Computed values

crystal; symmetry; functional; remark; result
Rb₂NaIrCl₆; I4/m; SCAN0; -; "unit cell volume 511.1 Å³; number of formula units Z 2; volume per atom 25.55 Å³"
CuPtNiAl₃; P4mm; DFT-LDA; -; "volume of the unit cell 75.58 Å³; number of atoms in the cell 6"
Y₂GaIn₂As; Amm2; PET-MAD-S 1.6 (machine-learned potential); -; "volume of the conventional unit cell (12 atoms) 279.1 Å³; volume per atom 23.26 Å³"
CuAl2-type CuIn₂; -; DFT (PBEsol); -; "volume of the conventional unit cell 229.7 Å³; number of atoms in the cell 12; volume per atom 19.15 Å³"
Ir₃Rh; Pm3̄m; PET-MAD-S 1.6 (machine-learned potential); -; "unit cell volume 56.57 Å³; number of atoms in the cell 4"
Sn2Ge3; Cm; GFN1-xTB (tight binding); -; "volume of the unit cell 547.0 Å³; number of atoms in the cell 20; volume per atom 27.35 Å³"
ordered GaP₀.₆Sb₀.₄; R3m; DFT (r2SCAN); -; "unit cell volume (hexagonal axes, 30 atoms) 706.5 Å³; volume per atom 23.55 Å³"
Mg₂FeNi₅B₂; P4/mbm; DFT (r2SCAN); -; "volume of the conventional unit cell 216.6 Å³; number of formula units Z 2; volume per atom 10.83 Å³"
LuIn₃; Pm3̄m; rev-vdW-DF2; -; conventional cell volume (4 atoms) 95.58 Å³
Pd2Ga2Cd; P-3m1; optPBE-vdW; -; "conventional cell volume (5 atoms) 92.37 Å³; volume per atom 18.47 Å³"
Ba₂CuZnSn₂; P6̄m2; DFT (r2SCAN); -; unit cell volume (6 atoms) 186.3 Å³
Rb2Pt; Fm-3m; DFT (PBEsol); doubtful: two programs disagree under PBEsol; "unit cell volume 465.5 Å³; number of atoms in the cell 12; volume per atom 38.79 Å³"